Calculated properties

D022 VPd3 [I4/mmm] (-1% biaxial strain in the (001) plane) was studied in GGA-PBEsol, where its lowest optical-branch frequency at the BZ center (negative for an imaginary mode) equals 152.8 cm-1.